Calculations on strontium zinc silicide (Sr$_{3}$Zn$_{2}$Si$_{3}$) [Cmcm] with r2SCAN yield a CIELAB lightness of 72, an a* value of -4, a b* (CIELAB color) of 0.00 and a colour coordinate C* (CIELAB) of 4.
Calculations on cobalt chromium sulfide (CoCrS$_{2}$) [P$\bar{4}$m2] with r²SCAN+rVV10 yield a CIELAB lightness of 64, an a* value of 0.00, a b* (CIELAB color) of -8 and a colour coordinate C* (CIELAB) of 8.
With r2SCAN, we obtain for La2Ni2In [Cmmm] a CIELAB lightness of 80, an a* value of -2, a b* (CIELAB color) of 5 and a colour coordinate C* (CIELAB) of 5.
With r2SCAN, we obtain for barium ruthenium gallium carbide (BaRu$_{2}$Ga$_{2}$C) [P4/mmm] a CIELAB lightness of 73, an a* value of 3, a b* (CIELAB color) of 2 and a colour coordinate C* (CIELAB) of 4.
With r2SCAN, we obtain for Al9Fe4TbSi6 [P4_2/nmc, No. 137] a CIELAB lightness of 79, an a* value of 0.00, a b* (CIELAB color) of 2 and a colour coordinate C* (CIELAB) of 2.
With r2SCAN, we obtain for CaLaPd8B2 [P6/mmm] a CIELAB lightness of 77, an a* value of 1, a b* (CIELAB color) of 1 and a colour coordinate C* (CIELAB) of 2.
With r2SCAN, we obtain for Ca2Rh4ZnSn3 [P-4m2] a CIELAB lightness of 81, an a* value of 0.00, a b* (CIELAB color) of 5 and a colour coordinate C* (CIELAB) of 5.
With r2SCAN, we obtain for Y4Al5Si2 [P2/m] a CIELAB lightness of 77, an a* value of 2, a b* (CIELAB color) of 0.00 and a colour coordinate C* (CIELAB) of 2.
With r2SCAN, we obtain for iron aluminum germanide (Fe$_{2}$AlGe) [P4/mmm] a CIELAB lightness of 73, an a* value of 4, a b* (CIELAB color) of 3 and a colour coordinate C* (CIELAB) of 5.
Calculations on intermetallic Sc$_{4}$RhPt$_{2}$ [R$\bar{3}$m] with r2SCAN yield a CIELAB lightness of 75, an a* value of -3, a b* (CIELAB color) of 15 and a colour coordinate C* (CIELAB) of 15.
With r²SCAN+rVV10, we obtain for calcium bismuth nitride (Ca$_{7}$Bi$_{3}$N$_{2}$) [Cmmm] a CIELAB lightness of 60, an a* value of -2, a b* (CIELAB color) of -9 and a colour coordinate C* (CIELAB) of 9.
With r2SCAN, we obtain for CuAuZn3 [Cmcm] a CIELAB lightness of 89, an a* value of 0.00, a b* (CIELAB color) of 5 and a colour coordinate C* (CIELAB) of 5.
Calculations on intermetallic Ti$_{2}$MoZn [P4/mmm] with r2SCAN yield a CIELAB lightness of 77, an a* value of 1, a b* (CIELAB color) of -5 and a colour coordinate C* (CIELAB) of 5.
Calculations on intermetallic Mg$_{3}$Au$_{2}$In [P4/mmm] with r2SCAN yield a CIELAB lightness of 94, an a* value of 2, a b* (CIELAB color) of 4 and a colour coordinate C* (CIELAB) of 4.
Calculations on Sr3Pt2Ge2 [Immm] with r2SCAN yield a CIELAB lightness of 78, an a* value of -3, a b* (CIELAB color) of 1 and a colour coordinate C* (CIELAB) of 3.
Calculations on intermetallic MgRhSn$_{4}$ [I4/mcm] with r2SCAN yield a CIELAB lightness of 83, an a* value of 1, a b* (CIELAB color) of 2 and a colour coordinate C* (CIELAB) of 2.
Calculations on BaRhSn3 [I4mm] with r2SCAN yield a CIELAB lightness of 75, an a* value of 0.00, a b* (CIELAB color) of -1 and a colour coordinate C* (CIELAB) of 1.
With r2SCAN, we obtain for intermetallic Fe$_{2}$Ni$_{9}$Rh [P4/mmm] a CIELAB lightness of 86, an a* value of 1, a b* (CIELAB color) of -1 and a colour coordinate C* (CIELAB) of 1.
Calculations on Hf2Ni3Ag [P4mm] with r2SCAN yield a CIELAB lightness of 71, an a* value of 1, a b* (CIELAB color) of -6 and a colour coordinate C* (CIELAB) of 6.
Calculations on intermetallic CaMgZn [P$\bar{6}$2m] with r2SCAN yield a CIELAB lightness of 86, an a* value of -1, a b* (CIELAB color) of -3 and a colour coordinate C* (CIELAB) of 3.
With r2SCAN, we obtain for calcium iridium oxide (Ca$_{2}$Ir$_{3}$O$_{8}$) [R$\bar{3}$m] a CIELAB lightness of 38, an a* value of -5, a b* (CIELAB color) of -14 and a colour coordinate C* (CIELAB) of 15.
Calculations on intermetallic Na$_{2}$Pt$_{3}$In [R$\bar{3}$m] with r2SCAN yield a CIELAB lightness of 81, an a* value of -1, a b* (CIELAB color) of 3 and a colour coordinate C* (CIELAB) of 3.
Calculations on Au$_{3}$GeSb$_{2}$ [I4/mmm] with r2SCAN yield a CIELAB lightness of 92, an a* value of 1, a b* (CIELAB color) of 0.00 and a colour coordinate C* (CIELAB) of 1.
Calculations on Ni2PdZn8 [C2/m] with r2SCAN yield a CIELAB lightness of 79, an a* value of 1, a b* (CIELAB color) of -2 and a colour coordinate C* (CIELAB) of 2.
Calculations on PdCs$_{2}$At$_{6}$ [Fm$\bar{3}$m] with r²SCAN+rVV10 yield a CIELAB lightness of 37, an a* value of 26, a b* (CIELAB color) of -20 and a colour coordinate C* (CIELAB) of 33.
With r2SCAN, we obtain for intermetallic GdPdPtIn [P6$_{3}$mc] a CIELAB lightness of 72, an a* value of 6, a b* (CIELAB color) of 4 and a colour coordinate C* (CIELAB) of 7.
Calculations on intermetallic Sc$_{2}$Mg$_{2}$Hf [I4/mmm] with r2SCAN yield a CIELAB lightness of 83, an a* value of -4, a b* (CIELAB color) of 9 and a colour coordinate C* (CIELAB) of 10.
With r2SCAN, we obtain for Sc$_{4}$SbSe$_{2}$S [P2/m] a CIELAB lightness of 61, an a* value of 4, a b* (CIELAB color) of 2 and a colour coordinate C* (CIELAB) of 5.
Calculations on intermetallic YbPtSn [P$\bar{6}$2m] with r2SCAN yield a CIELAB lightness of 74, an a* value of 6, a b* (CIELAB color) of -3 and a colour coordinate C* (CIELAB) of 7.
Calculations on intermetallic SrMg$_{3}$In [P2$_{1}$/m] with r2SCAN yield a CIELAB lightness of 85, an a* value of 0.00, a b* (CIELAB color) of -2 and a colour coordinate C* (CIELAB) of 2.
Calculations on HfZr6Al [P4/mmm] with r2SCAN yield a CIELAB lightness of 82, an a* value of 1, a b* (CIELAB color) of 9 and a colour coordinate C* (CIELAB) of 9.
Calculations on ruthenium aluminum germanide (Ru$_{4}$AlGe$_{3}$) [P4/mmm] with r2SCAN yield a CIELAB lightness of 72, an a* value of 0.00, a b* (CIELAB color) of -6 and a colour coordinate C* (CIELAB) of 6.